r2SCAN meta-GGA run on Mn3ZnC2 in P6_3/mmc finished: colour parameter L* = 77, CIELAB red-green coordinate a* = 1, b* = 8, colour coordinate C* (CIELAB) = 8
PET-OMat-S (machine-learned potential) run on Sr2CaBN3 in P4/mmm, (110) surface, 5.2 Å film finished: surface energy γ = 0.46 J m⁻²
HSE06+SOC run on SrYAuTe3 in P2_1/m, electrons finished: maximum power factor per unit relaxation time (PF/τ) at 300 K = 3.4 ×10¹⁰ W/(m K² s), maximum power factor per unit relaxation time (PF/τ) at 600 K = 9.8 ×10¹⁰ W/(m K² s), maximum power factor per unit relaxation time (PF/τ) at 900 K = 18 ×10¹⁰ W/(m K² s)
r2SCAN meta-GGA run on skutterudite ThOs4P12 finished: number of electrons in occupied 3p states per P atom = 3.4, occupied P 3p band center relative to the valence band maximum = -4.63 eV
r2SCAN meta-GGA run on TmMn4Si2 in P42/mnm, (211) surface finished: surface energy γ = 1.64 J m⁻²
HSE06 hybrid DFT run on tetragonal barium titanium oxide, Cu_Ti center (remark: further charges may be stable; By its imaginary polar vibration the perfect crystal would distort at 0 K, and these numbers are for the undistorted form) finished: free-to-bound emission linewidth at 300 K (hole capture in charge state -3) = 0.66 eV
r2SCAN meta-GGA run on Cu2As on 6H-SiC(000-1) finished: specific interfacial energy = 1.52 J m⁻²
r²SCAN+rVV10 run on LiTl2LuBr6 in P21/c finished: mean atoms-in-molecules (AIM) charge on Li = 0.92 e, mean atoms-in-molecules (AIM) charge on Tl = 0.72 e, mean atoms-in-molecules (AIM) charge on Lu = 2.04 e, mean atoms-in-molecules (AIM) charge on Br = -0.73 e
r2SCAN meta-GGA run on Cd2ZnS3 in Imm2 finished: elastic stiffness constant C11 = 98.2 GPa, elastic stiffness constant C12 = 37.0 GPa, elastic stiffness constant C13 = 56.2 GPa, elastic stiffness constant C22 = 104 GPa, elastic stiffness constant C23 = 58.9 GPa, elastic stiffness constant C33 = 84.2 GPa
r2SCAN meta-GGA run on ZrIr4Zn2Sn in P4/mmm finished: cell volume per atom = 15.4 Å3/atom
r2SCAN meta-GGA run on Ti6PdGe in Pm-3 finished: number of electrons in occupied 3d states per Ti atom = 3.0, centre of gravity of the occupied Ti 3d states with respect to the Fermi energy = -1.18 eV, number of electrons in occupied 4d states per Pd atom = 9.1, centre of gravity of the occupied Pd 4d states with respect to the Fermi energy = -3.89 eV, number of electrons in occupied 4s states per Ge atom = 1.4, centre of gravity of the occupied Ge 4s states with respect to the Fermi energy = -9.29 eV
r²SCAN+rVV10 run on AuCrTe4 in P2/m finished: mean phonon frequency = 122 cm^-1, first-moment Debye temperature = 235 K, width of the largest phonon bandgap = 30 cm^-1, zero-point vibrational energy (ZPVE) = 22.8 meV atom⁻¹, specific isochoric heat capacity c_v at T = 298 K = 0.190 J/g·K
r2SCAN meta-GGA run on NaZn2GaO4 in I-42m, (110)-plane biaxial strain: +2% finished: wavenumber of the lowest-lying optical phonon at the Brillouin zone centre (negative if imaginary) = 143.3 cm^-1, relative permittivity ε_r (electronic contribution, averaged over directions) = 3.619, isotropically averaged refractive index n(λ → ∞) = 1.902
r²SCAN with HSE06 band edges run on CaTe2O5 in P21/c, Ca on Te's site, site 4e at 0.35 0.14 0.49 (remark: further charges may be stable) finished: zero-phonon line (ZPL) for electron capture at q = -1 = 2.68 eV, Franck–Condon shift for electron capture at charge -1 = 1.18 eV, average phonon energy for electron capture in charge state -1 = 55 meV, Huang–Rhys factor S (lower bound, electron capture, q = -1) = 21.6, classical barrier for electron capture by multiphonon emission at a center of charge -1 = 0.48 eV, luminescence band maximum for radiative capture of an electron by the defect with charge -1 = 1.50 eV
r2SCAN meta-GGA run on SrLa2Pd4Ge4 in Immm finished: compression modulus = 92 GPa
r2SCAN meta-GGA run on Nb8Ir in I4/mmm finished: number of electrons in occupied 4d states per Nb atom = 4.2, centre of gravity of the occupied Nb 4d states with respect to the Fermi energy = -1.84 eV, number of electrons in occupied 5d states per Ir atom = 7.8, centre of gravity of the occupied Ir 5d states with respect to the Fermi energy = -3.51 eV